- Mg2YAs2, (11-20) film, about 11 Å thick (on the ordered crystal's own axes), with Al for the outermost Mg: HISS+SOC electron work function 4.0 eV
- La₆Ir₃Zn(101̄) surface [P2₁/m]: r2SCAN electron work function 2.5 eV